formula  space group  theory  result
In5Ag4La2  No. 71  DFT (r2SCAN)  energy above hull 43 meV/atom; cohesive energy 3.21 eV/atom; states at Fermi level 0.39 per eV per atom; unenhanced Sommerfeld coefficient 10.1 mJ/(mol K²); density 8.07 g/cm³
Y2C2F  C2/c  DFT (r2SCAN)  energy above hull 105 meV/atom; cohesive energy 6.35 eV/atom; states at Fermi level 0.24 per eV per atom; unenhanced Sommerfeld coefficient 2.85 mJ/(mol K²); density 4.59 g/cm³
Ni7Y3B2  No. 194  DFT (r2SCAN)  energy above hull 0.0 meV/atom; cohesive energy 5.25 eV/atom; states at Fermi level 0.49 per eV per atom; unenhanced Sommerfeld coefficient 14.0 mJ/(mol K²); density 7.38 g/cm³
Ag5Mg5Sr2  No. 47  DFT (r2SCAN)  energy above hull 22 meV/atom; cohesive energy 2.41 eV/atom; states at Fermi level 0.48 per eV per atom; unenhanced Sommerfeld coefficient 13.6 mJ/(mol K²); density 4.92 g/cm³
In5RhMg8  No. 82  DFT (r2SCAN)  energy above hull 93 meV/atom; cohesive energy 2.35 eV/atom; states at Fermi level 0.34 per eV per atom; unenhanced Sommerfeld coefficient 11.2 mJ/(mol K²); density 4.54 g/cm³
ScTeS  No. 63  r²SCAN+rVV10  energy above hull 92 meV/atom; cohesive energy 4.80 eV/atom; states at Fermi level 0.26 per eV per atom; unenhanced Sommerfeld coefficient 1.83 mJ/(mol K²); density 4.54 g/cm³; formation energy with spin-orbit coupling -1.536 eV/atom
RuCo3  No. 139  DFT (r2SCAN)  energy above hull 139 meV/atom; cohesive energy 4.98 eV/atom; states at Fermi level 0.74 per eV per atom; unenhanced Sommerfeld coefficient 6.96 mJ/(mol K²); density 9.71 g/cm³
PdZn2  Cmcm  DFT (r2SCAN)  energy above hull 2 meV/atom; cohesive energy 2.80 eV/atom; states at Fermi level 0.23 per eV per atom; unenhanced Sommerfeld coefficient 1.59 mJ/(mol K²); density 9.41 g/cm³